Calculated properties

Hf-Bi compound Hf5Bi (space group #65) by r2SCAN meta-GGA => real part ε_1 of the complex permittivity for 633 nm light 0.59, imaginary dielectric function ε_2(633 nm) 21
In2TeSe2 (space group #109), p-type carriers by r²SCAN with spin–orbit coupling => S (900 K, doping 1e+18 cm⁻³) 688 uV/K, S (900 K, doping 1e+19 cm⁻³) 491 uV/K, S (900 K, doping 1e+20 cm⁻³) 299 uV/K, S (900 K, doping 1e+21 cm⁻³) 135 uV/K
rubidium lithium silver bromide (RbLiAgBr3) (space group #11) by r²SCAN+rVV10 shifted to the HSE06 gap => static refractive index n(0) 1.80, high-frequency dielectric constant ε_∞ 3.24, 589 nm refractive index 1.84, long-wavelength Δn 0.029, Δn(589 nm) 0.032, V-number 30
Fr2RbBiH5F (space group #107) by HSE12 (remark: doubtful) => hole effective mass (harmonic mean over directions) 1.810 m0
Zr-Rh-Cu compound ZrRhCu (space group #62) by r2SCAN meta-GGA => net spin moment 0.0 μB/atom
copper magnesium indium selenide (Cu2MgIn2Se5) (space group #8) by DFT (PBEsol) => lowest q = 0 optical phonon frequency ν_opt (minus sign if imaginary) 36.59 cm^-1
scandium tin nitride (Sc4SnN3) (space group #194) by r2SCAN meta-GGA => interband part of Im ε(ω) at a photon energy of 0.5 eV 34, interband part of Im ε(ω) at a photon energy of 0.75 eV 27, interband part of Im ε(ω) at a photon energy of 1 eV 26, interband part of Im ε(ω) at a photon energy of 1.25 eV 28, interband part of Im ε(ω) at a photon energy of 1.5 eV 21, interband part of Im ε(ω) at a photon energy of 2 eV 7.3
CeB2O4Br (space group #2) by r²SCAN+U => Ce magnetic moment 0.95 Bohr magnetons